DFT results

Crystal & Space group & Functional & Result \\
\hline
tetragonal SrAgIn₂Ge & #107 & r²SCAN & cell volume V (Z = 2) 248.5 Å³ \\
orthorhombic Y₃CuO & #63 & MACE-MPA-0 (machine-learned potential) & cell volume V 410.1 Å³; number of formula units Z 4; volume per atom 20.51 Å³ \\
HgZnSeTe & P3m1 & GGA-PBE & cell volume V 118.1 Å³; number of formula units Z 1; volume per atom 29.53 Å³ \\
orthorhombic Lu₂NiIn & #63 & r²SCAN & cell volume V (16 atoms) 351.2 Å³ \\
tetragonal NaCd₂AlS₄ & #121 & HSE & cell volume V (16 atoms) 386.4 Å³ \\
tetragonal Rb₂ZnSnTe₄ & #121 & r²SCAN+rVV10 & cell volume V (Z = 2) 554.2 Å³; volume per atom 34.64 Å³ \\
Zr5ZnSb2 & I4/mcm & r²SCAN+rVV10 & cell volume V (32 atoms) 677.4 Å³; volume per atom 21.17 Å³ \\
WC-type tantalum(IV) carbide & - & r²SCAN & cell volume V (Z = 1) 23.00 Å³ \\
orthorhombic Hf₂MoN & #71 & PET-OMat-S (machine-learned potential) & cell volume V (Z = 2) 128.9 Å³ \\
monoclinic ZrS₂Br₂ & #12 & r²SCAN+rVV10 & cell volume V 526.6 Å³; number of formula units Z 4; volume per atom 26.33 Å³ \\
monoclinic Ca₂YRuO₆ & #14 & r²SCAN & cell volume V (20 atoms) 254.4 Å³ \\
Cs2HfO3 & Cmcm & r²SCAN & cell volume V 516.7 Å³; number of atoms in the cell 24 \\
double perovskite Ca₂TiSiO₆ & - & MACE-MPA-0+D3(BJ) (machine-learned potential) & cell volume V 408.5 Å³; number of atoms in the cell 40; volume per atom 10.21 Å³ \\
monoclinic HgTeO₄ & #15 & HSE & cell volume V (Z = 4) 421.0 Å³ \\
cubic InGaP₂ & #216 & HSE & cell volume V 1472 Å³; number of formula units Z 16 \\
tetragonal Ni₂PdCuN & #123 & r²SCAN & cell volume V (Z = 1) 54.40 Å³; volume per atom 10.88 Å³ \\
tetragonal V₄GaPb & #123 & PET-OMAD-S (machine-learned potential) & cell volume V 89.66 Å³; number of formula units Z 1 \\
Cu & Fm-3m & r²SCAN & cell volume V (4 atoms) 45.89 Å³ \\
tetragonal Mn2RhSn & I-4m2 & r²SCAN & cell volume V 125.9 Å³; number of formula units Z 2 \\
rhombohedral Cs₅Tl₃Ni₈Cr₁₂O₄₈ & #146 & r²SCAN+U & cell volume V (hexagonal axes) 3345 Å³; number of atoms in the cell 228 \\
GeSe & F-43m & DFT-LDA & cell volume V 232.7 Å³; number of formula units Z 4 \\
tetragonal cadmium orthosilicate (Cd₂SiO₄) & #121 & HSE & cell volume V 215.9 Å³; number of atoms in the cell 14 \\
rhombohedral Zn₂Ga₃AlO₈ & #166 & SevenNet-l3i5+D3(BJ) (machine-learned potential) & cell volume V (hexagonal axes) 434.2 Å³; number of formula units Z 3; volume per atom 10.34 Å³ \\
CuAu-ordered In₀.₅Ga₀.₅Sb & - & r²SCAN+D4 & cell volume V (4 atoms) 126.3 Å³ \\
pyrite ferrous disulfide & - & r²SCAN & cell volume V 157.7 Å³; number of atoms in the cell 12; volume per atom 13.14 Å³ \\
triclinic CdFe₄V₂O₁₂ & #1 & r²SCAN+U & cell volume V 232.2 Å³; number of formula units Z 1; volume per atom 12.22 Å³ \\
monoclinic Sr₁₆CrTe₁₅O₆₄ & #3 & r²SCAN & cell volume V (Z = 1) 1468 Å³; volume per atom 15.29 Å³ \\
tetragonal CaIrZnSi₂ & #119 & r²SCAN & cell volume V (10 atoms) 168.5 Å³ \\
monoclinic BiCdO₂Cl & #11 & vdW-DF3-opt2 & cell volume V (10 atoms) 189.7 Å³ \\
orthorhombic Y₄IrTe₃ & #65 & r²SCAN+rVV10 & cell volume V 452.2 Å³; number of atoms in the cell 16 \\
chalcopyrite BeSnP₂ & - & MACE-MPA-0 (machine-learned potential) & cell volume V (Z = 4) 320.2 Å³; volume per atom 20.01 Å³ \\
monoclinic SnSi₃ & #8 & HSE & cell volume V 608.3 Å³; number of formula units Z 6 \\